Sr3CdBr6Cl2 [C2/m] was studied in r²SCAN+rVV10, where its nearest neighbours (Cd–Br) equals 2.77 Å and its nearest neighbours (Sr–Cl) equals 2.88 Å.

Within r2SCAN, Sc5Ni4Ir [P4/mmm] is found to have an elastic constant (C11) of 199 GPa, an elastic constant (C12) of 88.7 GPa, an elastic constant (C13) of 93.4 GPa, an elastic constant (C33) of 193 GPa, an elastic constant (C44) of 56.4 GPa and an elastic constant (C66) of 55.8 GPa.

Within r2SCAN, CaY2Pt3 [P4/mmm] is found to have a states at the Fermi level per eV per atom of its element (Ca 3d) of 0.35, a states at the Fermi level per eV per atom of its element (Y 4d) of 0.53 and a states at the Fermi level per eV per atom of its element (Pt 5d) of 0.17.

Ba2Pt6CuSi [R-3m] was studied in r2SCAN, where its states at the Fermi level equals 0.35 per eV per atom.

Within PET-OMat-S (machine-learned potential), AgCoCu2Al6 [P3m1] is found to have a bulk modulus of 106 GPa.

Within r²SCAN+rVV10, PuBr3F [P1] is found to have an electron density of states mass of 14 m_e, an effective density of conduction states at 300 K of 1.3e+21 per cm³, a distance to the next conduction band of its spin of 0.04 eV, a distance to the conduction bottom of the other spin of 1.20 eV, a hole mass of 3.1 m_e and a hole density of states mass of 4.1 m_e.

Within r²SCAN+rVV10, NH4AlCl4 [I4_1/a] is found to have an electron mass (in the ab plane) of 0.45 m_e and an electron mass (along c) of 0.42 m_e.

A freestanding sheet of Ge2AlTaO6 [R3] (1-layer) was studied in r²SCAN+rVV10, where its surface ionization energy equals 6.19 eV.

LaNiO2 [P4/mmm] was studied in HSEsol, where its volume equals 12.8 Å³/atom.

CrMoO4F(100) surface [P4/nmm] (top layer O, then CrMoO2F, from the bulk band edges) was studied in HSE06, where its surface ionization energy equals 8.51 eV.

Within r2SCAN, Ti2RuGe2 [P4/mbm] is found to have a mean Bader charge (Ti) of 1.36 e, a mean Bader charge (Ru) of -0.88 e and a mean Bader charge (Ge) of -0.92 e.

Within r2SCAN, Sr2IrGa7 [P-4m2] is found to have a nearest neighbours (Ga–Ga) of 2.55 Å, a nearest neighbours (Ir–Ga) of 2.55 Å and a nearest neighbours (Sr–Ga) of 3.29 Å.

In4(P2S6)3 [P2_1/c] was studied in HSE06, where its calculated least direct gap equals 2.62 eV and its calculated band gap with spin-orbit coupling equals 2.55 eV.

Sc8N5 [R-3m] was studied in r2SCAN (remark: without LO-TO splitting), where its highest zone-center phonon equals 579 cm-1.

LaPd4Si12 [Im-3] was studied in r2SCAN, where its nearest neighbours (Si–Si) equals 2.35 Å, its nearest neighbours (Pd–Si) equals 2.44 Å and its nearest neighbours (La–Si) equals 3.26 Å.

Within optPBE-vdW, Ag2Au3In [C2] is found to have a volume of 18.9 Å³/atom.